Calculated properties

Zr$_{4}$NiCu in P4/mmm; WC; density of states within about 0.2 eV of the Fermi level 0.659 states/eV per atom
InAlSe$_{3}$, neutral selenium monovacancy (next to 1 Al) in a sheet, 45-atom cell; HSE (remark: doubtful); electron affinity 4.49 eV